bismuth oxyselenide [#139], Se monovacancy (VSe), under the most favorable growth conditions for the defect by r2SCAN with HSE06 band edges (remark: further charges may be stable) -> formation energy with the Fermi level at midgap -0.27 eV
Bi(BF4)3 [#176], substitutional Pb on the Bi site (PbBi), under the most favorable growth conditions for the defect by r2SCAN with HSE06 band edges -> formation energy with the Fermi level at midgap -0.76 eV
barium dititanate [#62], Ti monovacancy (VTi), Wyckoff position 4c at (0.15, 0.25, 0.59), growth conditions giving the defect its lowest formation energy by r2SCAN with HSE06 band edges -> formation energy with the Fermi level at midgap 4.20 eV
indium antimonate [#14], O interstitial (O_i), under the most favorable growth conditions for the defect by r2SCAN with HSE06 band edges (remark: further charges may be stable) -> formation energy with the Fermi level at midgap 3.39 eV
Ge(SeO3)2 [Pa-3], Ga on Ge's site, in the growth that favours it most by r2SCAN with HSE06 band edges -> formation energy with the Fermi level at midgap 0.23 eV
Ag2BeSiSe4 [#82], Se monovacancy (VSe), under the most favorable growth conditions for the defect by r2SCAN with HSE06 band edges -> formation energy with the Fermi level at midgap 1.82 eV
NaZnPO4 [P21/c], Al on Zn's site, in the growth that favours it most by r2SCAN with HSE06 band edges -> formation energy with the Fermi level at midgap -0.34 eV
Zn2Ge2AsP3 [#5], substitutional Er on the Zn site (ErZn), under the most favorable growth conditions for the defect by r2SCAN with HSE06 band edges -> formation energy with the Fermi level at midgap 2.63 eV
NdPS [#62], S monovacancy (VS), Wyckoff position 4c at (0.48, 0.25, 0.69), growth conditions giving the defect its lowest formation energy by r2SCAN with HSE06 band edges -> formation energy with the Fermi level at midgap 1.20 eV
magnesium pyrovanadate [#2], substitutional Li on the Mg site (Li_Mg), 2i site, fractional coordinates 0.01, 0.29, 0.08, growth regime where this defect forms most readily by r2SCAN with HSE06 band edges (remark: further charges may be stable) -> formation energy with the Fermi level at midgap 1.08 eV
BaAgScSe3 [#11], substitutional Gd on the Ag site (GdAg), under the most favorable growth conditions for the defect by r2SCAN+rVV10 with HSE06 band edges (remark: further charges may be stable) -> formation energy with the Fermi level at midgap 3.05 eV
La2Ti2SiO9 [#12], O monovacancy (VO), 8j site at (0.16, 0.26, 0.48), most favorable growth conditions for the defect by r2SCAN with HSE06 band edges (remark: further charges may be stable) -> formation energy with the Fermi level at midgap -2.32 eV
LaSiP3 [#14], Si monovacancy (VSi), under the most favorable growth conditions for the defect by r2SCAN with HSE06 band edges (remark: further charges may be stable) -> formation energy with the Fermi level at midgap 1.14 eV
LaAgOTe [#129], substitutional Sm on the La site (SmLa), under the most favorable growth conditions for the defect by r2SCAN with HSE06 band edges (remark: further charges may be stable) -> formation energy with the Fermi level at midgap 0.15 eV
calcium metagermanate wollastonite, Ge interstitial (Ge_i), under the most favorable growth conditions for the defect by r2SCAN with HSE06 band edges (remark: further charges may be stable) -> formation energy with the Fermi level at midgap 0.85 eV
Sc2(SeO3)2(SeO4) [#14], H in an interstitial position (H_i), equilibrated with the crystal's decomposition phases by r2SCAN with HSE06 band edges -> formation energy with the Fermi level at midgap 1.24 eV
anatase (titania), Zn in an interstitial position (Zn_i), under the most favorable growth conditions for the defect by r2SCAN with HSE06 band edges (remark: further charges may be stable) -> formation energy with the Fermi level at midgap -1.90 eV
α-yttrium sulfide fluoride, H in an interstitial position (H_i), under the most favorable growth conditions for the defect by r2SCAN with HSE06 band edges -> formation energy with the Fermi level at midgap 1.32 eV
SrCa3Hf4O12 [Pm], La on Ca's site, site 1a at 0.48 0 0.51, in the growth that favours it most by r2SCAN with HSE06 band edges (remark: further charges may be stable) -> formation energy with the Fermi level at midgap -1.78 eV
YSc2N3 [#164], substitutional S on the N site (SN), 1b lattice site, (x, y, z) = (0, 0, 0.5), growth limit where this defect forms most easily by r2SCAN with HSE06 band edges -> formation energy with the Fermi level at midgap 0.51 eV
tricalcium tungstate [#148], substitutional La on the Ca site (LaCa), under the most favorable growth conditions for the defect by r2SCAN with HSE06 band edges (remark: further charges may be stable) -> formation energy with the Fermi level at midgap -0.87 eV
orthorhombic silicon diselenide, substitutional As on the Si site (AsSi), under the most favorable growth conditions for the defect by r2SCAN+rVV10 with HSE06 band edges -> formation energy with the Fermi level at midgap 0.98 eV
NaCdAs [Pnma], In on Cd's site, in the growth that favours it most by r2SCAN with HSE06 band edges -> formation energy with the Fermi level at midgap -0.17 eV
Ag2SnTe2Se [#36], Se on the Te site (SeTe), under the most favorable growth conditions for the defect by r2SCAN+rVV10 with HSE06 band edges -> formation energy with the Fermi level at midgap 0.05 eV
CuP2Se [#61], substitutional Cl on the Se site (ClSe), under the most favorable growth conditions for the defect by r2SCAN+rVV10 with HSE06 band edges (remark: further charges may be stable) -> formation energy with the Fermi level at midgap 0.78 eV
Mg2CdZnSe4 [#121], substitutional Al on the Zn site (AlZn), under the most favorable growth conditions for the defect by r2SCAN+rVV10 with HSE06 band edges -> formation energy with the Fermi level at midgap -0.48 eV
Rb3Ac2BiS6 [C2/m], Zr on Ac's site, in the growth that favours it most by r2SCAN+rVV10 with HSE06 band edges (remark: further charges may be stable) -> formation energy with the Fermi level at midgap 0.36 eV
Sr3AlSb3 [#64], substitutional Mg on the Al site (MgAl), under the most favorable growth conditions for the defect by r2SCAN+rVV10 with HSE06 band edges -> formation energy with the Fermi level at midgap 0.40 eV
BaLaAuSeS2 [Cmcm], Se vacancy, in the growth that favours it most by r2SCAN+rVV10 with HSE06 band edges (remark: further charges may be stable) -> formation energy with the Fermi level at midgap 2.11 eV
AgCd2AlO4 [#121], O monovacancy (VO), equilibrated with the crystal's decomposition phases by r2SCAN with HSE06 band edges (remark: further charges may be stable) -> formation energy with the Fermi level at midgap 2.13 eV
ordered Mg0.25Zn0.75Se [#215], substitutional Cr on the Mg site (CrMg), under the most favorable growth conditions for the defect by r2SCAN with HSE06 band edges -> formation energy with the Fermi level at midgap 0.79 eV
Mg2ZnN2 [#139], N monovacancy (VN), equilibrated with the crystal's decomposition phases by r2SCAN with HSE06 band edges (remark: further charges may be stable) -> formation energy with the Fermi level at midgap 0.54 eV